First-principles data

Co4Ni3 in No. 176; PBEsol+DMFT; coefficient of the T-linear term in the electronic heat capacity 114.73 mJ/(mol K²)
corundum-type V2O3 in R-3c; PBEsol+DMFT; coefficient of the T-linear term in the electronic heat capacity 79.90 mJ/(mol K²)
Zr2PdAu3 in P4mm; PBEsol+DMFT; coefficient of the T-linear term in the electronic heat capacity 5.580 mJ/(mol K²)
Heusler Zr2TiAl(110) slab, slab thickness = 9.5 Å; PBEsol+DMFT; coefficient of the T-linear term in the electronic heat capacity 32.864 mJ/(mol K²)
TmCo2B2C(100) slab in No. 139, slab thickness = 3.5 Å; PBEsol+DMFT; coefficient of the T-linear term in the electronic heat capacity 19.338 mJ/(mol K²)
Sc6Co3AsP2 in No. 5, P = 7.5 GPa; PBEsol+DMFT; coefficient of the T-linear term in the electronic heat capacity 24.92 mJ/(mol K²)
ZrSiNbN3 in P3m1; PBEsol+DMFT; coefficient of the T-linear term in the electronic heat capacity 4.236 mJ/(mol K²)
Mo2As3 in No. 187; PBEsol+DMFT; coefficient of the T-linear term in the electronic heat capacity 3.730 mJ/(mol K²)
Pd2Ni(001) slab in No. 139, slab thickness = 5.4 Å; PBEsol+DMFT; coefficient of the T-linear term in the electronic heat capacity 42.66 mJ/(mol K²)
Fe2CoPd in No. 139, in the Fe2CoNi lattice; PBEsol+DMFT; coefficient of the T-linear term in the electronic heat capacity 65.12 mJ/(mol K²)
SrNbO3 in No. 127; PBEsol+DMFT; coefficient of the T-linear term in the electronic heat capacity 4.640 mJ/(mol K²)
TaRuAu(110) slab in No. 107, slab thickness = 4.7 Å; PBEsol+DMFT; coefficient of the T-linear term in the electronic heat capacity 9.267 mJ/(mol K²)
FeRuP2 in No. 44; PBEsol+DMFT; coefficient of the T-linear term in the electronic heat capacity 6.452 mJ/(mol K²)
Hf2Zr2MoWIr2 in P-4m2; PBEsol+DMFT; coefficient of the T-linear term in the electronic heat capacity 19.976 mJ/(mol K²)
CoAu2SnIn in No. 156; PBEsol+DMFT; coefficient of the T-linear term in the electronic heat capacity 14.725 mJ/(mol K²)
Nb3WO8 in No. 160; PBEsol+DMFT; coefficient of the T-linear term in the electronic heat capacity 40.67 mJ/(mol K²)
Ir2Rh(001) slab in No. 71, slab thickness = 4.0 Å; PBEsol+DMFT; coefficient of the T-linear term in the electronic heat capacity 21.933 mJ/(mol K²)
Hf2VC3(001) slab in No. 139, slab thickness = 13.3 Å; PBEsol+DMFT; coefficient of the T-linear term in the electronic heat capacity 4.950 mJ/(mol K²)
WRh2 in No. 69; PBEsol+DMFT; coefficient of the T-linear term in the electronic heat capacity 4.782 mJ/(mol K²)
Fe4CoGa5 in P4/mmm, +1% biaxial strain in the (001) plane; PBEsol+DMFT; coefficient of the T-linear term in the electronic heat capacity 56.21 mJ/(mol K²)
CoPt2Pd2 in No. 107, in the CoPt2Ni2 lattice; PBEsol+DMFT; coefficient of the T-linear term in the electronic heat capacity 38.765 mJ/(mol K²)
RuPb2 in P4/mmm; PBEsol+DMFT; coefficient of the T-linear term in the electronic heat capacity 12.321 mJ/(mol K²)
LaMn2AlGaGe in P4mm; PBEsol+DMFT; coefficient of the T-linear term in the electronic heat capacity 47.658 mJ/(mol K²)
GeTiSe3 in No. 148, P = 3 GPa; PBEsol+DMFT; coefficient of the T-linear term in the electronic heat capacity 9.600 mJ/(mol K²)
CoPt5 in No. 65; PBEsol+DMFT; coefficient of the T-linear term in the electronic heat capacity 83.28 mJ/(mol K²)
Zr2WTiTe8 in C2/m, sheet, 1 layer; PBEsol+DMFT; coefficient of the T-linear term in the electronic heat capacity 21.02 mJ/(mol K²)
Ti3In in No. 139, uniaxial strain ε = -1% along [001]; PBEsol+DMFT; coefficient of the T-linear term in the electronic heat capacity 9.828 mJ/(mol K²)
WVSe4 in Cmm2; PBEsol+DMFT; coefficient of the T-linear term in the electronic heat capacity 9.438 mJ/(mol K²)
Zr4TiAg in No. 123; PBEsol+DMFT; coefficient of the T-linear term in the electronic heat capacity 22.878 mJ/(mol K²)
TiSe in P63/mmc; PBEsol+DMFT; coefficient of the T-linear term in the electronic heat capacity 3.720 mJ/(mol K²)
Co2HfSi2 in No. 139, -2% biaxial strain parallel to (110); PBEsol+DMFT; coefficient of the T-linear term in the electronic heat capacity 8.425 mJ/(mol K²)
VFeNi2 in No. 123, under biaxial strain of +1% in the (001) plane, other dimensions fixed; PBEsol+DMFT; coefficient of the T-linear term in the electronic heat capacity 23.076 mJ/(mol K²)